compound; space group; method; result
Sn2Ag2Sr; Pmmn; r²SCAN+SOC; "conventional cell volume (10 atoms) 254.7 Å³; volume per atom 25.47 Å³"
Pd6ZrY; P4/mmm; r2SCAN; "conventional cell volume (8 atoms) 132.3 Å³; volume per atom 16.54 Å³"
Re3Mo3Cs2Sb3Se3; P-6; r²SCAN+rVV10; "volume of the conventional unit cell 380.7 Å³; number of atoms in the cell 14; volume per atom 27.19 Å³"
AlNaSe2; I-42d; HSE06; "unit-cell volume 423.2 Å³; number of formula units Z 4; volume per atom 26.45 Å³"
Co8Gd3B6; Fmmm; r2SCAN; "unit cell volume 755.5 Å³; number of atoms in the cell 68; volume per atom 11.11 Å³"
Al2In3BN6; P31m; PW91; "cell volume V 149.2 Å³; number of formula units Z 1"
Cu3AgRu2; Pm; PBEsol; "conventional cell volume 78.91 Å³; number of formula units Z 1"
PtMn3N; P-4m2; r2SCAN; "volume of the conventional unit cell 62.72 Å³; number of formula units Z 1"
Bi2PtNi; P-3m1; LDA; volume of the conventional unit cell (Z = 1) 81.58 Å³
Cd2SrN2; P-3m1; vdW-DF3-opt2; "unit cell volume 82.84 Å³; number of formula units Z 1; volume per atom 16.57 Å³"
NbAlPb2O6; Fm-3m; MS2; unit cell volume (Z = 4) 480.5 Å³
CdZn2MgCa; I-4m2; HSE03; "unit-cell volume 226.5 Å³; number of atoms in the cell 10"
ZrTiCS; R3m; PBE; volume of the conventional unit cell (hexagonal axes, 12 atoms) 170.7 Å³
RhLiCs2I6; Fm-3m; r2SCAN; "unit cell volume 1527 Å³; number of formula units Z 4"
SnIn2Ag8; C2/m; r2SCAN; "conventional cell volume 411.5 Å³; number of atoms in the cell 22"
LaIn2; Fd-3m; r²SCAN+SOC; "cell volume (Z = 8) 653.9 Å³; volume per atom 27.25 Å³"
Mo6V; R-3m; SevenNet-l3i5 (machine-learned potential); cell volume (hexagonal axes, 21 atoms) 326.8 Å³
Pt3PdSi4; Cm; PET-OMat-S (machine-learned potential); "conventional cell volume 488.3 Å³; number of atoms in the cell 32"
CdPb4Se3Te2; R-3m; r2SCAN; "unit cell volume (hexagonal axes, 30 atoms) 902.3 Å³; volume per atom 30.08 Å³"
Mg2SbSe2; P63/mmc; r²SCAN+D3(BJ); volume of the conventional unit cell (Z = 2) 248.9 Å³
Mg2Ga2Sn3; P-1; HSE06; "unit cell volume 168.0 Å³; number of formula units Z 1; volume per atom 24.00 Å³"
wurtzite ZnO; P63mc; MACE-MPA-0 (machine-learned potential); unit-cell volume (4 atoms) 49.66 Å³
NiCo; Fd-3m; EAM (force field); "unit cell volume (32 atoms) 353.0 Å³; volume per atom 11.03 Å³"
InGa2BSb4; R3m; r2SCAN; "unit cell volume (hexagonal axes, Z = 3) 665.2 Å³; volume per atom 27.72 Å³"